First-principles data

Hf2CoIr2CuGa2 [P-4m2], 193Ir Mössbauer spectrum
functional: r²SCAN
average isomer shift relative to Ir metal: 0.95 mm/s